First-principles data

ScNb2Pd9 (P4/mmm) | r2SCAN | Vzz(Sc) 0.05 ×10²¹ V/m² | ηQ(Sc) 0.00 | magnitude of the Sc quadrupole coupling constant 0.262 MHz | highest NQR transition frequency for Sc 0.056 MHz | Vzz(Nb) 1.27 ×10²¹ V/m² | ηQ(Nb) 0.00